Crystal	Space group	Theory	Unit cell volume [Å³]	Number of formula units Z
orthorhombic Mg3ZrTi2Pd6	Immm	vdW-DF2	422.9	2